Calculated properties

Compound; Symmetry; System; Functional; Initial-state contribution to the binding energy shift [eV]
perovskite InLaO₃; -; La 3d, reference: fcc lanthanum, in space group 225; DFT (r2SCAN); -3.28
pyrochlore O₇Ru₂Y₂; -; O 1s, reference: IrO2, in space group 136; DFT (r2SCAN); -1.31
BaK₂MnO₈V₂; P-3m1, trigonal; Mn 2p, reference: ferromagnetic MnP, in space group 62; DFT (r2SCAN); -2.27